Computed values

Formula  Symmetry  Theory  Remark  Magnetic moment [μB per formula unit]
Ra2BiI  Fd-3m  r²SCAN+rVV10  -  0.00
monoclinic Ni2N3O3F7  #8  r²SCAN+rVV10  -  0.00
infinite-layer LaNiO2  -  DFT-r2SCAN  other calculations of this phase find no net moment  0.94
orthorhombic HfTa2O7  #52  r²SCAN+rVV10  -  0.00
Au2TiSi  Pmmm  DFT-r2SCAN  -  0.00
tetragonal Co2FeAl  #123  DFT-r2SCAN  -  5.01
tetragonal Mn2Zr2CGe2  #139  MS0  other calculations of this phase find no net moment  5.55
monoclinic Li2CeThTe4  #10  r²SCAN+rVV10  -  0.00
WFe2  Fd-3m  DFT-PBEsol  -  1.89
rhombohedral Al2SiS2  #160  r²SCAN+D4  -  0.00
Rb3VSi2O7  Cmcm  DFT-r2SCAN  another spin order may be lower  2.05
orthorhombic Y2Se2S  #71  DFT-r2SCAN  -  0.00
monoclinic Zr3NiSi3  #12  DFT-PBE  -  0.00
monoclinic Sr2Pd2Mn2SiGe3  #5  DFT-HSE06  another spin order may be lower  8.19
trigonal FeI2  #164  LDA (VWN)  not the ground state  3.99
monoclinic NaUO(PO4)  #15  r²SCAN+U  -  0.00
hexagonal Pd6BeSb2  #189  DFT-r2SCAN  -  0.00
tetragonal Fe6GaIn  #123  BEEF-vdW  another spin order may be lower  14.06
RbCuSe  Cmcm  DFT-r2SCAN  -  0.00
Al3TeS2  Cm  HSEsol  -  0.00
tetragonal CdAl2SnP4  #121  DFT-r2SCAN  -  0.00
cubic La2Mn2O7  #227  r²SCAN+rVV10  -  6.00
rhombohedral CrFeCo4Ge2  #166  DFT-PBE  another spin order may be lower  9.85
monoclinic Ag4In3Sb(SeO4)8  #12  r²SCANh  -  0.00